DFT results

At the r2SCAN+rVV10 level, In7AlSb8 in F-43m (calculated at 300 K) shows a κL of 11 W/(m K), a lattice thermal conductivity without isotope scattering of 11 W/(m K), a polycrystalline lattice thermal conductivity (100 nm grain size) of 4.0 W/(m K), a phonon thermal diffusivity of 9.5 mm²/s, a CV/V of 1.17 MJ/(m³ K) and a Cv-weighted anharmonic phonon linewidth as % of frequency of 0.87.
According to HSE06, Cs2BeHfS4 in Fddd has a theoretical direct band gap of 4.01 eV, a theoretical energy gap including spin-orbit interaction of 3.89 eV and a theoretical Eg^dir (with SOC) of 4.01 eV.
According to HSE06, BaThAlP3 in Cmcm has a theoretical direct band gap of 1.21 eV.
According to r2SCAN, LaRuIn in C2/m has a Ru–Ru nearest-neighbor distance of 2.39 Å, a Ru–In nearest-neighbor distance of 2.84 Å and a La–Ru nearest-neighbor distance of 2.88 Å.
At the LDA level, Tl2PdClBr3 in Amm2 shows a cell volume per atom of 29.7 Å³ per atom.
According to r2SCAN+U, Ba2Ce2O5 in C2/m has an avg. Bader charge (Ba) of 1.50 e, an avg. Bader charge (Ce) of 2.05 e and an avg. Bader charge (O) of -1.42 e.
At the r2SCAN level, Ba2SrCaPt in P4/mmm shows a free-carrier plasma energy without interband screening of 2.74 eV, a plasmonic figure of merit −ε′/ε″ at 633 nm of 1.2, a solar absorptance at zero transmittance of 44 %, a light transmittance τv of a 10 nm layer of 62 % and a width of the energy range where the principal components of Re ε differ in sign of 0.00 eV.
According to LDA, Rh3Al in Pm-3m (at the lattice parameters of Rh3Ga) has a N(E) within ~0.2 eV of EF of 0.944 states/eV per atom and an average band velocity magnitude at EF of 3.304 10⁵ m/s.